Simulation summary

formula	space group	theory	calculated minimum direct band gap [eV]
CdRb2O2	#60	HSE06	2.71
KLiTe	P-6m2	HSE06	3.05
FeBrF2	#20	r2SCAN+U	1.47
Cs2Te5	Cmcm	HSE06	0.91